Simulation summary

- tetragonal B2RhW2 in P4/mbm: r²SCAN unscreened free-electron (Drude) plasma energy 3.60 eV, minimum unscreened plasma energy over polarizations 3.31 eV, solar-weighted absorptance of an optically thick sample 44 %, VLT (10 nm film) 17 %, hyperbolic bandwidth 0.00 eV, average interband contribution to Im(ε) in the 800–2500 nm range 42
- monoclinic AsSSn3Te in P2_1/m: r2SCAN+rVV10 unscreened free-electron (Drude) plasma energy 3.51 eV, minimum unscreened plasma energy over polarizations 0.69 eV, lowest-energy plasmon 15.04 eV, solar-weighted absorptance of an optically thick sample 47 %, VLT (10 nm film) 28 %, hyperbolic bandwidth 0.69 eV
- Zr3Ag2 in I4/mmm: r²SCAN unscreened free-electron (Drude) plasma energy 4.13 eV, minimum unscreened plasma energy over polarizations 2.75 eV, lowest-energy plasmon 12.47 eV, solar-weighted absorptance of an optically thick sample 41 %, VLT (10 nm film) 21 %, hyperbolic bandwidth 0.00 eV
- Sr2Ni4Sb3As in P-4m2: r²SCAN unscreened free-electron (Drude) plasma energy 3.86 eV, minimum unscreened plasma energy over polarizations 2.45 eV, lowest-energy plasmon 14.79 eV, −ε′/ε″ (633 nm) 0.36, solar-weighted absorptance of an optically thick sample 44 %, VLT (10 nm film) 50 %
- hexagonal P2RhTi6 in P-62m: r²SCAN unscreened free-electron (Drude) plasma energy 3.20 eV, minimum unscreened plasma energy over polarizations 2.37 eV, lowest-energy plasmon 9.62 eV, −ε′/ε″ (633 nm) 0.15, solar-weighted absorptance of an optically thick sample 40 %, VLT (10 nm film) 22 %
- orthorhombic B4Ca2Co2Rh3 in Fmmm: r²SCAN unscreened free-electron (Drude) plasma energy 3.29 eV, minimum unscreened plasma energy over polarizations 2.94 eV, lowest-energy plasmon 16.81 eV, −ε′/ε″ (633 nm) 0.01, solar-weighted absorptance of an optically thick sample 47 %, VLT (10 nm film) 28 %
- NiRu4Al5 in P4/mmm: r²SCAN unscreened free-electron (Drude) plasma energy 5.99 eV, minimum unscreened plasma energy over polarizations 4.71 eV, lowest-energy plasmon 22.94 eV, −ε′/ε″ (633 nm) 0.44, solar-weighted absorptance of an optically thick sample 36 %, VLT (10 nm film) 49 %
- NbV3W2 in Cmmm: r²SCAN unscreened free-electron (Drude) plasma energy 6.53 eV, minimum unscreened plasma energy over polarizations 6.17 eV, lowest-energy plasmon 11.41 eV, solar-weighted absorptance of an optically thick sample 35 %, VLT (10 nm film) 17 %, hyperbolic bandwidth 0.00 eV
- tetragonal AuRu2Ta in P4/mmm: r²SCAN unscreened free-electron (Drude) plasma energy 5.25 eV, minimum unscreened plasma energy over polarizations 4.51 eV, lowest-energy plasmon 13.87 eV, solar-weighted absorptance of an optically thick sample 39 %, VLT (10 nm film) 9 %, hyperbolic bandwidth 0.00 eV
- orthorhombic AuLaSi3Sr in Fmmm: r²SCAN unscreened free-electron (Drude) plasma energy 2.95 eV, minimum unscreened plasma energy over polarizations 2.46 eV, lowest-energy plasmon 13.47 eV, solar-weighted absorptance of an optically thick sample 54 %, VLT (10 nm film) 24 %, hyperbolic bandwidth 0.00 eV
- tetragonal Cu4Zn3 in I4/mmm: r²SCAN unscreened free-electron (Drude) plasma energy 9.15 eV, minimum unscreened plasma energy over polarizations 9.03 eV, lowest-energy plasmon 12.96 eV, −ε′/ε″ (633 nm) 4.6, solar-weighted absorptance of an optically thick sample 17 %, VLT (10 nm film) 52 %
- tetragonal AuPt3Zn8 in I4/mmm: r²SCAN unscreened free-electron (Drude) plasma energy 7.02 eV, lowest-energy plasmon 7.35 eV, −ε′/ε″ (633 nm) 1.5, solar-weighted absorptance of an optically thick sample 23 %, VLT (10 nm film) 28 %, hyperbolic bandwidth 0.00 eV
- Ta4NbW4 in I4/mmm: r²SCAN unscreened free-electron (Drude) plasma energy 6.56 eV, minimum unscreened plasma energy over polarizations 6.12 eV, lowest-energy plasmon 23.74 eV, −ε′/ε″ (633 nm) 0.06, solar-weighted absorptance of an optically thick sample 35 %, VLT (10 nm film) 23 %